First-principles data

With r²SCAN with HSE06's shift, we obtain for amorphous Te0.7Ga0.25Ag0.05 (remark: a learned potential made the glass) a refractive index at 1550 nm of 4.165. Calculations on amorphous Te0.39Sb0.34Se0.27 with r²SCAN with HSE06's shift (remark: a learned potential made the glass) yield a refractive index at 1550 nm of 4.306. With r²SCAN with HSE06's shift, we obtain for amorphous Te0.62Ge0.22As0.11Sb0.05 (remark: a learned potential made the glass) a refractive index at 1550 nm of 4.326. With r²SCAN with HSE06's shift, we obtain for amorphous S0.56Ge0.44 (remark: a learned potential made the glass) a refractive index at 1550 nm of 2.642. Calculations on amorphous Se0.86As0.14 with r²SCAN with HSE06's shift (remark: a learned potential made the glass) yield a refractive index at 1550 nm of 2.676. Calculations on amorphous Te0.82In0.18 with r²SCAN with HSE06's shift (remark: a learned potential made the glass) yield a refractive index at 1550 nm of 4.503. Calculations on amorphous Se-Ge (20 at.% Ge, balance Se) with r²SCAN with HSE06's shift (remark: a learned potential made the glass) yield a refractive index at 1550 nm of 2.452.